Calculated properties

| Formula | Symmetry | System | Theory | Remark | Highest Γ-point phonon frequency [cm-1] |
|---|---|---|---|---|---|
| monoclinic BaHBrCl | No. 6 | at 1 GPa | HISS+SOC | without LO-TO splitting | 4466 |
| trigonal MnCo$_{2}$Pd | No. 156 | - | PET-OMat-S (machine-learned potential) | without LO-TO splitting | 264 |